r2SCAN run on CaRu4B4 in P42/n, 99Ru Mössbauer spectrum finished: isomeric shift of ruthenium referred to Ru metal = -0.13 mm/s, quadrupolar coupling constant at the Ru nucleus = 0.90 mm/s, principal EFG component Vzz at the Ru site = 11.6 ×10²¹ V/m², asymmetry parameter of the electric field gradient at Ru = 0.17
r2SCAN run on RuNi4Y2Ge3 in P-4m2, #115, 99Ru Mössbauer spectrum finished: isomeric shift of ruthenium referred to Ru metal = -0.13 mm/s, quadrupolar coupling constant at the Ru nucleus = -0.34 mm/s, principal EFG component Vzz at the Ru site = -4.35 ×10²¹ V/m², asymmetry parameter of the electric field gradient at Ru = 0.00
r2SCAN run on KLiRuF6 in P312, 99Ru Mössbauer spectrum finished: isomeric shift of ruthenium referred to Ru metal = -0.33 mm/s, quadrupolar coupling constant at the Ru nucleus = -1.96 mm/s, principal EFG component Vzz at the Ru site = -25.3 ×10²¹ V/m², asymmetry parameter of the electric field gradient at Ru = 0.00
r2SCAN run on Sc4Co2RuGa in R-3m, 99Ru Mössbauer spectrum finished: isomeric shift of ruthenium referred to Ru metal = 0.10 mm/s, quadrupolar coupling constant at the Ru nucleus = 0.25 mm/s, principal EFG component Vzz at the Ru site = 3.18 ×10²¹ V/m², asymmetry parameter of the electric field gradient at Ru = 0.27
r2SCAN run on RuCeBa2O6 in Fm-3m, #225, 99Ru Mössbauer spectrum finished: isomeric shift of ruthenium referred to Ru metal = -0.20 mm/s, quadrupolar coupling constant at the Ru nucleus = -1.16 mm/s, principal EFG component Vzz at the Ru site = -15.0 ×10²¹ V/m², asymmetry parameter of the electric field gradient at Ru = 0.00